Calculations on Al₆PdY (#123) with DFT-r2SCAN yield an electronic DOS at the Fermi energy of 0.19 per eV per atom.